| compound | symmetry | system | method | result |
|---|---|---|---|---|
| BaSrMgAs2 | Cmc21 | - | r²SCAN+rVV10 and r²SCAN | elastic constant (C11) 91.6 GPa; elastic constant (C12) 30.0 GPa; elastic constant (C13) 24.5 GPa; elastic constant (C22) 74.6 GPa; elastic constant (C23) 29.0 GPa; elastic constant (C33) 51.3 GPa |
| InAl2P3 | Cc | P on Al's site, site 4a at 0.0 0.42 1 | r²SCAN with HSE06 band edges | zero phonon line (hole capture at charge +1) 1.24 eV; relaxation energy (hole capture at charge +1) 0.30 eV; mean phonon energy (hole capture at charge +1) 37 meV; lower bound on the Huang Rhys factor (hole capture at charge +1) 8.2; classical barrier to nonradiative capture (hole capture at charge +1) 0.73 eV; emission peak if radiative (hole capture at charge +1) 0.94 eV |